Calculated properties

Compound & Space group & Theory & Result \\
\hline
SnSSe & #10 & PET-OMAD-S+D3(BJ) (machine-learned potential) & unit cell volume (Z = 2) 134.1 Å³ \\
B1 CsF & - & r2SCAN & cell volume V 217.3 Å³; number of formula units Z 4 \\
orthorhombic NdFe2Hg4 & Pmn21 & PBE & volume of the conventional unit cell (28 atoms) 605.1 Å³ \\
PrCrO$_{4}$ & #141 & r2SCAN+U & unit cell volume 351.6 Å³; number of formula units Z 4 \\
AgCu$_{7}$O$_{4}$ & #10 & MACE-MPA-0+D3(BJ) (machine-learned potential) & cell volume (12 atoms) 158.6 Å³ \\
CaAgP & #194 & r2SCAN+rVV10 & unit cell volume 123.1 Å³; number of atoms in the cell 6 \\
Sr2PtH6 & I4/mmm & r2SCAN & unit cell volume 227.2 Å³; number of formula units Z 2 \\
KAlO$_{2}$ & #194 & MACE-MPA-0 (machine-learned potential) & cell volume V 92.26 Å³; number of formula units Z 2 \\
Fe5Co2Ni3 & P2/m & PBEsol & conventional cell volume (10 atoms) 107.7 Å³ \\
Gd$_{2}$CoAl$_{4}$Sn$_{2}$ & #139 & r2SCAN & unit cell volume 369.9 Å³; number of formula units Z 2; volume per atom 20.55 Å³ \\
FeCo$_{5}$Ga$_{6}$ & #71 & r2SCAN & unit cell volume (24 atoms) 282.2 Å³ \\
CdI2-type HfSe$_{2}$ & - & CHGNet 0.3.0+D3(BJ) (machine-learned potential) & unit-cell volume (3 atoms) 71.64 Å³ \\
alpha-CdSO4 & Pmn21 & r2SCAN+rVV10 & unit cell volume (Z = 2) 143.7 Å³; volume per atom 11.98 Å³ \\
rock-salt NaH & - & revTPSS & unit cell volume 109.6 Å³; number of formula units Z 4; volume per atom 13.71 Å³ \\
Nb7Co6 & R-3m & r2SCAN & volume of the conventional unit cell (hexagonal axes) 556.5 Å³; number of atoms in the cell 39 \\
SiGeO$_{4}$ & #82 & HSE06 & conventional cell volume 189.9 Å³; number of atoms in the cell 12 \\
In$_{3}$SnS$_{6}$ & #11 & r2SCAN+rVV10 & unit-cell volume (20 atoms) 432.2 Å³; volume per atom 21.61 Å³ \\
Rb2ZrO3 & Cmcm & r2SCAN+rVV10 & unit-cell volume (24 atoms) 460.6 Å³ \\
Cs$_{2}$ScI$_{5}$ & #107 & r2SCAN+rVV10 & cell volume 784.5 Å³; number of atoms in the cell 16 \\
Ga$_{8}$N$_{5}$P$_{3}$ & #156 & PBE & unit-cell volume 238.0 Å³; number of atoms in the cell 16; volume per atom 14.87 Å³ \\
Ga$_{6}$AlP$_{6}$As & #160 & PBEsol & conventional cell volume (hexagonal axes, Z = 3) 860.6 Å³ \\
PdSnSe & #29 & vdW-DF3-opt2 & unit-cell volume (Z = 4) 253.7 Å³; volume per atom 21.14 Å³ \\
ZnWO4 & P2/c & PBE & cell volume 136.8 Å³; number of formula units Z 2; volume per atom 11.40 Å³ \\
ZrNb$_{2}$ & #139 & PBE & unit-cell volume 119.4 Å³; number of formula units Z 2 \\